Calculated properties

NaGdW$_2$O$_8$ (sodium gadolinium double tungstate) [I$\bar{4}$, tetragonal] by r2SCAN → unit-cell volume (Z = 2) 309.8 Å³
RuNiPt$_4$ [Amm2, orthorhombic] by PET-OMat-S (machine-learned potential) → conventional cell volume (12 atoms) 176.0 Å³
TiSiO$_4$ (titanium orthosilicate) [P$\bar{4}$2$_1$m, tetragonal] by PBEsol → unit-cell volume (Z = 2) 108.6 Å³
Cd$_4$Se$_3$S [Amm2, orthorhombic] by PBEsol → unit-cell volume (16 atoms) 460.7 Å³, volume per atom 28.79 Å³
Cd2In2O5 [R3m] by r2SCAN → cell volume (hexagonal axes, Z = 3) 396.3 Å³
Fe2GeSi [P21] by MACE-MPA-0 (machine-learned potential) → cell volume V 93.77 Å³, number of formula units Z 2
Zr$_2$SiAsSe$_2$ [P$\bar{4}$m2, tetragonal] by r2SCAN+rVV10 → cell volume (6 atoms) 113.9 Å³
HfZr2CoNi2Al3 [Amm2] by HISS → volume of the conventional unit cell 277.9 Å³, number of atoms in the cell 18
SrCaBN$_2$F [Pnma, orthorhombic] by r2SCAN → cell volume 355.0 Å³, number of atoms in the cell 24
KBi$_4$O$_6$I [P6/mmm, hexagonal] by PBEsol → volume of the unit cell (12 atoms) 303.2 Å³
BiNO4 [Aem2] by r2SCAN+D3(BJ)-ATM → cell volume (24 atoms) 319.5 Å³
gamma-InSe [R3m] by r2SCAN+D3(BJ) → cell volume V (hexagonal axes, 12 atoms) 354.9 Å³, volume per atom 29.57 Å³
Hf$_5$ZrGa$_2$O$_2$ [Amm2, orthorhombic] by PBEsol → unit-cell volume 320.5 Å³, number of formula units Z 2
VCr3S6 [R-3] by MACE-MPA-0 (machine-learned potential) (remark: not the ground state) → unit cell volume (hexagonal axes, 30 atoms) 532.9 Å³
Ge$_8$S$_2$Se$_5$Te [Pm, monoclinic] by rev-vdW-DF2 → conventional cell volume 377.4 Å³, number of formula units Z 1, volume per atom 23.59 Å³
Na$_2$LiPd$_3$ [R$\bar{3}$m, rhombohedral] by r2SCAN → unit cell volume (hexagonal axes) 313.9 Å³, number of formula units Z 3
CaCdPH [P6$_3$mc, hexagonal] by PBEsol+D3(BJ)-ATM → unit cell volume (Z = 2) 141.0 Å³
La$_3$Co$_4$Ni$_2$ [C2/m, monoclinic] by r2SCAN → cell volume V (18 atoms) 353.5 Å³
Sr$_2$TaO$_4$ [I4/mmm, tetragonal] by r2SCAN → unit cell volume (Z = 2) 203.8 Å³
Pd$_8$Zn$_3$ [C2/m, monoclinic] by r2SCAN → unit cell volume 320.9 Å³, number of atoms in the cell 22
Mn$_6$ZnGeN$_2$ [P4/mmm, tetragonal] by LDA → cell volume V (10 atoms) 100.3 Å³
BaTiS$_3$ (barium titanium trisulfide) [C2/m, monoclinic] by r2SCAN → conventional cell volume 468.2 Å³, number of atoms in the cell 20
YSF (yttrium sulfofluoride) [P$\bar{6}$m2, hexagonal] by PET-MAD-S 1.6 (machine-learned potential) → unit-cell volume 50.70 Å³, number of atoms in the cell 3
MgZn$_2$(SO$_4$)$_3$ [I$\bar{4}$, tetragonal] by r2SCAN → cell volume (Z = 2) 558.0 Å³
Rb2CO3 [P21/c] by revPBE (remark: it relaxed far from the starting structure) → unit cell volume 501.4 Å³, number of atoms in the cell 24, volume per atom 20.89 Å³
antifluorite disodium sulfide [Fm$\bar{3}$m, cubic] by PET-OMat-S+D3(BJ) (machine-learned potential) → conventional cell volume 267.1 Å³, number of atoms in the cell 12, volume per atom 22.26 Å³
beta1-Cu$_3$Al by PBEsol → conventional cell volume 193.8 Å³, number of formula units Z 4, volume per atom 12.11 Å³
Sr$_2$YRh$_9$ [R$\bar{3}$m, rhombohedral] by r2SCAN → unit cell volume (hexagonal axes, Z = 3) 643.0 Å³
C$_{18}$H$_{16}$MnN$_5$O$_4$ [P$\bar{1}$, triclinic] by r2SCAN+rVV10 → cell volume (Z = 1) 410.1 Å³
SrMo$_2$O$_4$ [P2$_1$/m, monoclinic] by r2SCAN → volume of the conventional unit cell (28 atoms) 428.1 Å³, volume per atom 15.29 Å³
Mn$_3$SeS$_2$ [Imm2, orthorhombic] by r2SCAN → cell volume V 269.2 Å³, number of formula units Z 2
Mo3WO12 [Cm] by PBE0 → unit-cell volume 447.8 Å³, number of atoms in the cell 32, volume per atom 13.99 Å³